Calculated properties

Within r2SCAN+rVV10, alpha-Al₂O₃ [R3̄c] is found to have a crystallographic density Dx of 4.00 g/cm^3 and a cohesive energy Ec of 6.58 eV/atom. Experimentally, Al2O3 (R-3c) has a density of 3.98 g/cm³ (ceramic, sintered) and a cohesive energy of 3052 kJ/mol, or 6.326 eV per atom (α, 0 K, from formation enthalpies).
Th₃As₄ [I4̄3d] (temperature: 600, bands: hse06, carriers: holes, doping: 19) was studied in AMSET without the carriers' screening of phonons (r2SCAN's bands fitted to HSE06's, with spin-orbit coupling), where its p-type Seebeck coefficient S (10¹⁹ cm⁻³, 600 K, AMSET) equals 431 uV/K.
Within DFT (r2SCAN), Y₃Bi₅Se₁₂ [Pm] is found to have a crystallographic density Dx of 6.21 g/cm^3, a formation energy with respect to competing phases of 23 meV per atom and a cohesive energy Ec of 3.78 eV/atom.
Within HSE06@PBE, Na2Te [Fm-3m] (-3% uniaxial strain along [001]) is found to have a calculated smallest valence-to-conduction band gap at the same k-point of 2.808 eV.